Simulation summary

- TaV6Mo5 [Cmmm]: r2SCAN worst-axis resistivity scaling figure of merit ρ<sub>0</sub> × λ 8.43 ×10⁻¹⁶ Ω m²